Calculated properties

Formula	Symmetry	Method	Result
Mo6O24Rb8Zr	C2/m, no. 12	r2SCAN	m*_DOS (electrons) 10 m_e; conduction-band effective DOS at 300 K 8.1e+20 per cm³; spacing of the two lowest CBs 0.00 eV; hole density-of-states effective mass 19 m_e; effective valence band density of states (300 K) 2e+21 per cm³; valence-band separation Ev1 − Ev2 0.01 eV
Pt3Sb2	Ibam, no. 72	r2SCAN	density of states at the Fermi energy 0.25 per eV per atom
C6H2O2F4	P21/c	r2SCAN+rVV10	linear pressure coefficient of Eg -23.2 meV/GPa; theoretical band gap volume deformation potential 0.35 eV; theoretical hydrostatic deformation potential of the lowest direct gap (dE/d ln V) 0.01 eV; inverse volume compressibility 15.3 GPa
Gd2I2Si	P-3m1, no. 164	r2SCAN+rVV10	gadolinium 5d occupation number per atom 2.0; gadolinium 4f occupation number per atom 7.0; occupied Gd 4f band centre relative to the VBM -5.18 eV; silicon 3p occupation number per atom 3.3; occupied Si 3p band centre relative to the VBM -0.99 eV; iodine 5p occupation number per atom 5.2